Q: What does DFT (r2SCAN) give for tetragonal GeSi$_4$C$_4$Sn (I$\bar{4}$) (uniaxial strain ε = +1.5% along [001])?
A: The lowest optical phonon frequency at Γ (imaginary shown as negative) is 177.7 1/cm, the directionally averaged lattice thermal conductivity κ$_L$ at room temperature is 74.55 W/(m·K), the in-plane (⊥ c) lattice thermal conductivity at room temperature is 74.77 W/(m·K), the lattice thermal conductivity in the c direction at room temperature is 74.13 W/(m·K) and the directionally averaged lattice thermal conductivity at room temperature without isotope scattering is 83.27 W/(m·K).

Q: What does r²SCAN+rVV10 give for CsAgCl2 (Cmcm)?
A: The hole effective mass along c is 0.57 m_e, the effective mass of holes in the a direction is 3.8 m_e and the hole effective mass along the b axis is 32 m_e.

Task: estimate the DFT (r2SCAN) result for the point defect V$_{O}$ (q = 0) in orthorhombic praseodymium palladium oxide Pr$_2$PdO$_4$ (Cmce) (remark: 4f moments left out).
Answer: ΔM$_{tot}$ per vacancy 0.00 Bohr magnetons

Q: What does r²SCAN+rVV10 give for triclinic C$_{10}$H$_{14}$CuN$_2$O$_7$S$_2$ (P$\bar{1}$)?
A: The H–O nearest-neighbor distance is 0.97 angstrom, the H–C nearest-neighbor distance is 1.08 angstrom, the N–C nearest-neighbor distance is 1.34 angstrom, the O–S nearest-neighbor distance is 1.46 angstrom, the C–S nearest-neighbor distance is 1.77 angstrom and the Cu–O nearest-neighbor distance is 1.96 angstrom.